Computed values

| Compound | Symmetry | System | Functional | Remark | Result |
|---|---|---|---|---|---|
| orthorhombic Cu2CdSiSe4 | Pmn2_1 | N substitutional on Se (N_{Se}), 2a (0, 0.29, 0.16) | HSE06 hybrid DFT | further charges may be stable | charge-state transition level (-/0) referenced to the VBM 0.35 eV; charge-state transition level (-/0) under the CBM 1.22 eV |
| monoclinic sodium titanium iodide (NaTi2I6) | C2 | - | r2SCAN+U+rVV10 | - | effective mass of electrons 3.40 m_e |
| anatase TiO2 | I4_1/amd | vacancy on the O sublattice complexed with the H interstitial (V_{O}–H_{i}) | HSE06 hybrid DFT | - | association energy (positive means attraction) for Fermi level at the host's own trapped hole's level -0.16 eV; association energy (positive means attraction) for E_F at midgap -0.16 eV |
| tetragonal MgCuIn2 intermetallic | P4mm | - | r2SCAN meta-GGA | - | Cu 3d PDOS per atom integrated over occupied states 9.8; mean energy of the filled copper 3d states measured from the Fermi level -3.29 eV; In 5s PDOS per atom integrated over occupied states 1.3; mean energy of the filled indium 5s states measured from the Fermi level -5.13 eV; In 5p PDOS per atom integrated over occupied states 2.2; mean energy of the filled indium 5p states measured from the Fermi level -3.51 eV |
| CsNdCdTe3 | Cmcm | - | r2SCAN+rVV10 | - | square root of the a-axis mean-square displacement of Cs at 298 K 0.148 Å; rms displacement of Cs along the b axis at 298 K 0.147 Å; Cs c-axis RMS displacement at 298 K 0.197 Å; square root of the a-axis mean-square displacement of Nd at 298 K 0.104 Å; rms displacement of Nd along the b axis at 298 K 0.143 Å; Nd c-axis RMS displacement at 298 K 0.109 Å |
| Cd2OSe | I-42d | - | r2SCAN shifted to the HSE06 gap | - | theoretical absorption onset relative to the band gap 0.04 eV; direct absorption onset at α = 10 μm⁻¹ 2.23 eV; optical absorption coefficient for vertical transitions at a wavelength of 589 nm 9.4 per μm; ideal PCE at 0.5 μm absorber thickness (direct transitions only) 25.6 % |
| LuNiPb | P-62m | - | r2SCAN meta-GGA | - | N(E_F) including spin-orbit coupling 0.34 per eV per atom |
| hexagonal Sc2CS | P6_3/mmc | - | r2SCAN+rVV10 | - | cell volume per atom 15 Å³/atom |